DFT results

Se2S in C2, No. 5 by PBE+D3(BJ) -> unit-cell volume 143.3 Å³, number of atoms in the cell 6
Ge2SSeTe2 in P3m1, No. 156 by DFT (LDA) -> unit-cell volume 136.4 Å³, number of formula units Z 1
PdAuPb4Sb4 in C222, No. 21 by DFT-PBEsol -> unit-cell volume 527.4 Å³, number of formula units Z 2, volume per atom 26.37 Å³
Ba2NF in R-3m by r2SCAN+rVV10 -> unit-cell volume (hexagonal axes) 269.9 Å³, number of formula units Z 3
ZrAg2In4 in P4/mmm, No. 123 by HISS -> unit-cell volume 153.7 Å³, number of formula units Z 1
TlCdBr3 in Pm-3m, No. 221 by HSEsol -> unit-cell volume (5 atoms) 157.2 Å³
Li2CS3 in C2/c, No. 15 by MACE-MPA-0 (machine-learned potential) (remark: doubtful: it relaxed to a cell whose proportions differ from the given one's by over 8%) -> unit-cell volume (Z = 4) 489.2 Å³
ordered Ga0.5Al0.5N in P4/mmm, No. 123 by DFT (LDA) -> unit-cell volume 35.15 Å³, number of atoms in the cell 4
ZrWO5 in I4mm, No. 107 by MACE-MPA-0 (machine-learned potential) -> unit-cell volume (14 atoms) 281.2 Å³
Ti2NbMo5 in P4/mmm, No. 123 by DFT-PBEsol -> unit-cell volume (16 atoms) 247.3 Å³
BaMgTe2 in Pnma, No. 62 by r2SCAN+rVV10 -> unit-cell volume (Z = 4) 556.0 Å³, volume per atom 34.75 Å³
HfZrGeSi in P4/mmm by DFT (LDA) -> unit-cell volume 74.95 Å³, number of formula units Z 1, volume per atom 18.74 Å³
orthorhombic TiNiSi in Pnma by DFT (LDA) -> unit-cell volume 149.6 Å³, number of formula units Z 4
Fe5RhO9 in P3c1, No. 158 by DFT-r2SCAN -> unit-cell volume (30 atoms) 303.0 Å³
MnRu4Sn3 in I4/mmm, No. 139 by MACE-MPA-0 (machine-learned potential) -> unit-cell volume 255.0 Å³, number of formula units Z 2
rock-salt KCl in Fm-3m by DFT-PBE -> unit-cell volume (8 atoms) 259.9 Å³